Simulation summary

[r2SCAN+rVV10] indium(101) on magnesium silicon nitride (100) (remark: this method failed its lab check): interfacial work of separation = 1.19 J/m^2, work of adhesion (capped at twice the metal surface energy) = 1.03 J/m^2, contact angle = 0 °
[r²SCAN] orthorhombic LaCoAl4 (Cmcm, no. 63): Im ε_inter at ħω = 3 eV = 17, Im ε_inter at ħω = 5 eV = 8.7
[PET-OMat-S (machine-learned potential)] Ti2C (I41/amd), Gd substituting for Ti, 1 in 16: substitution energy = 1.7 eV
[r2SCAN+rVV10, against HSE06's band edges] monoclinic TiGeTe6 (C2/m, no. 12), Al interstitial (Al(i)): defect donor level below the conduction band edge = 0.04 eV, acceptor ionization energy = 0.52 eV, distance of the deepest charge transition level from the closer band edge = 0.04 eV
[PBEsol+DMFT] tetragonal CrAu2Ni (I-4m2, no. 119), -3.6% uniaxial strain along [110]: largest persistent d-electron local moment in the paramagnet = 4.083 μB, largest unscreened (instantaneous) d-shell local moment = 4.209 μB
[r²SCAN] Nb3Tc (Fm-3m), (331) surface: electron work function = 4.0 eV
[r²SCAN] orthorhombic barium dititanate (BaTi2O5) (Pnma, no. 62): mean on-site interatomic force constant (IFC) for Ba = 101 N/m, mean on-site interatomic force constant (IFC) for Ti = 435 N/m, mean on-site interatomic force constant (IFC) for O = 206 N/m
[r²SCAN] monoclinic Sr2Hf3S8 (C2/m, no. 12): bulk modulus B_0 = 57 GPa
[r²SCAN] tetragonal CeMgSbN (P4/nmm, no. 129): bulk modulus B_0 = 62 GPa
[HSE06] orthorhombic Sr6Cu2AuBi3 (Immm, no. 71): wavenumber of the lowest-lying optical phonon at the Brillouin zone centre (negative if imaginary) = 34.05 cm-1
[r2SCAN with HSE06 band edges] tetragonal Sc2WO6 (P42/mnm, no. 136), Ho on the Sc site (HoSc), in the growth that favours it most: energy of formation for net charge 0 with the electron chemical potential at the VBM = 0.77 eV
[r2SCAN with HSE06 band edges] NbAu2 in contact with 3C-SiC(110) (remark: this method failed its lab check): n-type Schottky barrier height = 0.40 eV, p-type Schottky barrier height = 1.82 eV
[r²SCAN] monoclinic FeTa2Se4 (C2/m, no. 12): C11 = 134 GPa, C12 = 43.9 GPa, C13 = 43.3 GPa, C22 = 169 GPa, C23 = 63.4 GPa, C33 = 178 GPa
[r²SCAN] MgPd5As (P4/mmm), (001) surface, ending in half a plane of As over 2 Pd: electron work function = 5.1 eV
[WC] tetragonal Rh3IrAl4 (P4/mmm, no. 123), at 10 GPa: average DOS within approximately ±0.2 eV of the Fermi level = 0.273 states/eV per atom
[r2SCAN+rVV10] tetragonal SrNiRuGe2 (I-4m2, no. 119), +3% biaxial strain in the (001) plane, other dimensions held: average DOS within approximately ±0.2 eV of the Fermi level = 0.454 states/eV per atom, E(ε) − E(0) = 24.96 meV/atom, average in-plane stress (σ_xx + σ_yy)/2 (tensile > 0) = 6.579 GPa
[GFN1-xTB (tight binding)] GeSi3 (Cmcm), -2.25% biaxial strain in the (001) plane (remark: doubtful: the gap is so narrow that the bands may be crossed or inverted): computed bandgap = 0.1 eV
[r2SCAN+U] monoclinic nickel diselenite (NiSe2O5) (C2/c, no. 15): Ni 3d orbital occupancy per atom = 8.2, occupied Ni 3d band centre relative to the VBM = -2.58 eV, Se 4p orbital occupancy per atom = 2.0, occupied Se 4p band centre relative to the VBM = -5.07 eV, O 2p orbital occupancy per atom = 4.8, occupied O 2p band centre relative to the VBM = -3.11 eV
[PBEsol] Ba2ZrTaO6 (Fm-3m) (remark: without LO-TO splitting): maximum zone-center phonon frequency (no LO-TO splitting) = 769 cm-1
[r2SCAN+rVV10 with HSE06 band edges] I-42d CuBSe2(101) on Fm-3m CaF2(110): hole barrier from the film into the substrate = 4.94 eV, electron barrier from the substrate into the film = -2.21 eV
[r2SCAN+U] monoclinic Cr2(PO4)I (P21/c, no. 14): hole effective mass at 4° from the a axis = 10 m_e, hole effective mass along [010] = 21 m_e
[GW (G0W0 from r2SCAN)] orthorhombic Ba4MnTaO8 (Cmmm, no. 65): computed smallest valence-to-conduction band separation at the same k-point = 2.62 eV, computed E_gap with SO coupling = 2.17 eV, Z_VBM = 0.72, quasi-particle pole strength at the conduction band bottom = 0.71
[LDA] MgPtO3 (Cmcm) (remark: doubtful: it includes the strain energy of another functional's geometry): ΔH_f = -1.9 eV per atom
[r²SCAN] hexagonal Sr3Ga4Al2 (P-6m2, no. 187): Im ε_inter at ħω = 0.5 eV = 19, Im ε_inter at ħω = 0.75 eV = 20, Im ε_inter at ħω = 1 eV = 15, Im ε_inter at ħω = 1.25 eV = 12, Im ε_inter at ħω = 1.5 eV = 20, Im ε_inter at ħω = 2 eV = 12